A neutral Bi vacancy in Bi3SbSe6 (P21/m) (site 2e at 0.05 0.25 0.34, Bi-rich) was studied in r2SCAN+rVV10, where its ΔEf equals 2.48 eV. Within DFT (r2SCAN), a neutral O vacancy in thortveitite-type In2Ge2O7 (C2/m) (O-rich) is found to have a ΔEf of 3.11 eV. Within optPBE-vdW, a neutral Ta vacancy in TaNbC (P3m1) (27-atom cell, from the pure elements) (remark: doubtful: it includes the strain energy of another functional's geometry) is found to have a ΔEf of 4.74 eV. Within r2SCAN+D3(BJ)-ATM, neutral Ti_Bi in BiPd₆Ti (#123) (32-atom host supercell, chemical potentials taken from the elemental phases) is found to have a ΔEf of -1.42 eV. Within hybrid DFT (HSE06), neutral Ca_Bi in Bi₄Ca₂Ga (#139) (28-atom host supercell, chemical potentials taken from the elemental phases) (remark: doubtful: it includes the strain energy of another functional's geometry) is found to have a ΔEf of -0.23 eV. Within r2SCAN+rVV10, neutral V_Se in AsCdLuSe (#186) (Se-rich limit) is found to have a ΔEf of 3.81 eV. Neutral V_Sn in niobium tin carbide MAX phase (#194) (Sn-rich limit) was studied in DFT (r2SCAN), where its ΔEf equals 1.21 eV. Neutral Bᵢ in AgNiSr₃ (#2) (30-atom host supercell, chemical potentials taken from the elemental phases) was studied in DFT (r2SCAN), where its ΔEf equals -0.22 eV. Neutral V_O (site 2 of 4) in AlGa₂Li₃O₆ (#8) (36-atom host supercell, chemical potentials taken from the elemental phases) was studied in MS-PBEl (remark: doubtful: it includes the strain energy of another functional's geometry), where its ΔEf equals 2.89 eV. A neutral H interstitial in Hf6TiN7 (R-3) (28-atom cell, from the pure elements) was studied in DFT (r2SCAN), where its ΔEf equals 1.54 eV. Within PET-MAD-S 1.6 (machine-learned potential), neutral V_C (site 1 of 4) in C₃Ta₂Ti (#47) (48-atom host supercell, chemical potentials taken from the elemental phases) is found to have a ΔEf of 1.04 eV. Neutral V_In (site 2 of 2) in AgCuIn₄ (#66) (36-atom host supercell, chemical potentials taken from the elemental phases) was studied in DFT (LDA) (remark: doubtful: it includes the strain energy of another functional's geometry), where its ΔEf equals 0.94 eV.